Computed values

NaTbP2S6 in P-1
functional: r²SCAN
rms displacement at 298 K (P, a): 0.106 Å
rms displacement at 298 K (P, b): 0.103 Å
rms displacement at 298 K (P, c): 0.095 Å
rms displacement at 298 K (S, a): 0.127 Å
rms displacement at 298 K (S, b): 0.119 Å
rms displacement at 298 K (S, c): 0.115 Å

monoclinic BaLa$_{2}$IrO$_{6}$(O$_{2}$) in P2/m
functional: r²SCAN
rms displacement at 298 K (Ba, a): 0.085 Å
rms displacement at 298 K (Ba, b): 0.075 Å
rms displacement at 298 K (Ba, c): 0.112 Å
rms displacement at 298 K (La, a): 0.073 Å
rms displacement at 298 K (La, b): 0.086 Å
rms displacement at 298 K (La, c): 0.063 Å

orthorhombic Gd$_{3}$MoO$_{7}$ in P2$_{1}$2$_{1}$2$_{1}$
functional: r2SCAN+U
rms displacement at 298 K (O, a): 0.098 Å
rms displacement at 298 K (O, b): 0.080 Å
rms displacement at 298 K (O, c): 0.085 Å

orthorhombic BaMgSn in Pnma
functional: r²SCAN
rms displacement at 298 K (Sn, a): 0.105 Å
rms displacement at 298 K (Sn, b): 0.097 Å
rms displacement at 298 K (Sn, c): 0.112 Å

trigonal Ba$_{3}$Ta$_{2}$VO$_{9}$ in P$\bar{3}$m1
functional: r2SCAN+U
rms displacement at 298 K (O, c): 0.079 Å
rms displacement at 298 K (O, perpendicular to c): 0.079 Å

monoclinic Ba$_{4}$O$_{3}$F$_{2}$ in C2/m
functional: r²SCAN
rms displacement at 298 K (F, a): 0.132 Å
rms displacement at 298 K (F, b): 0.136 Å
rms displacement at 298 K (F, c): 0.122 Å

SrMn2F6 in C2/m
functional: r2SCAN+U
rms displacement at 298 K (Sr, a): 0.158 Å
rms displacement at 298 K (Sr, b): 0.097 Å
rms displacement at 298 K (Sr, c): 0.102 Å
rms displacement at 298 K (Mn, a): 0.110 Å
rms displacement at 298 K (Mn, b): 0.101 Å
rms displacement at 298 K (Mn, c): 0.110 Å

La4Ce3YN8 in R-3m
functional: r²SCAN
rms displacement at 298 K (N, c): 0.093 Å
rms displacement at 298 K (N, perpendicular to c): 0.094 Å